r²SCAN+D3(BJ)-ATM predicts that C4H12F4O2Se2Sn2 (#2) ([100] axis strained uniaxially by -1.2%) has a me* of 1.52 m_0.

r²SCAN+rVV10 gives CsEuAsS3 (#14) a me* of 1.80 m_0.

AK13 predicts that LiSb3O4F2 (#38) has a me* of 0.53 m_0.

r²SCAN+U gives Ni2ScGeO6 (#1) a me* of 3.80 m_0.

r²SCAN+D3(BJ) predicts that HgZn2S2Se (R3m) has a me* of 0.10 m_0.

r²SCAN gives Cu2MgSiS2Te2 (#42) a me* of 0.28 m_0.

OFR2 gives Li5PSe (P4/mmm) a me* of 0.48 m_0.

GGA-PBEsol predicts that Mg2Cd3STe4 (#44) (remark: doubtful: it relaxed to a cell whose proportions differ from the given one's by over 8%) has a me* of 0.12 m_0.

HSE predicts that Ga2SiGeO6 (#157) (at 12 gigapascals) has a me* of 0.37 m_0.

r²SCAN gives Cs3Pb2CuF9 (C2/m) a me* of 5.50 m_0.

HSE predicts that Na6OTe2 (#225) has a me* of 0.20 m_0.

vdW-DF gives CaZrSi2O7 (C2) a me* of 2.45 m_0.

GGA-PBEsol gives Rb3CuI2 (#71) (remark: doubtful) a me* of 0.70 m_0.

DFT-LDA predicts that a 2D sheet of Bi5SbS4Te5 (#8) (N = 2 layers) has a me* of 0.10 m_0.

r²SCAN gives Ca3SnPb2Hg3O6Cl6 (#8) a me* of 0.77 m_0.

r²SCAN+rVV10 gives Rb2La2PaS6 (#12) a me* of 3.50 m_0.

r²SCAN+rVV10 gives C17H12FNO (P-1) a me* of 6.10 m_0.

r²SCAN predicts that Na3Sc3RhO8 (#166) has a me* of 3.60 m_0.

r²SCAN predicts that RbBe2AlF8 (#166) has a me* of 0.62 m_0.

r²SCAN+U+rVV10 predicts that Rb2WBr5Cl (#42) has a me* of 1.50 m_0.

BLYP+D3(BJ) gives Ca4BiTe2Br (#66) a me* of 0.35 m_0.

GGA-PBEsol predicts that Ga2SeS (P2/m) (remark: doubtful) has a me* of 0.37 m_0.

r²SCAN+rVV10 predicts that Rb2PbUSe4 (#10) has a me* of 6.10 m_0.

r²SCAN gives PrOBr (#129) a me* of 0.95 m_0.

r²SCAN+rVV10 gives AgAlSe2 (#84) a me* of 0.63 m_0.

GGA-PBEsol predicts that Nb2O2IBr3 (P1) has a me* of 0.91 m_0.

HSE gives Pb4Sn2S2TeSe3 (#5) (remark: doubtful) a me* of 0.14 m_0.

r²SCAN predicts that Zn3Sb4O6F6 (I-43m) has a me* of 0.58 m_0.

HSE gives CdZn5S5Se (#156) a me* of 0.19 m_0.

r²SCAN+rVV10 gives In2TeSe2 (#109) a me* of 0.21 m_0.

DFT-LDA gives CH2ClI (#33) a me* of 1.56 m_0.

r²SCAN+rVV10 predicts that K6SrCl8 (#225) has a me* of 0.47 m_0.